formula & symmetry & method & result \\
\hline
MoTiGe2 & P4mm, no. 99 & PET-MAD-S 1.6 (machine-learned potential) & lowest zone-centre optic mode frequency (negative when imaginary) 131.1 cm^-1 \\
Hg2PbF6 & I4/mmm, no. 139 & r2SCAN meta-GGA & E_form -1.93 eV/atom \\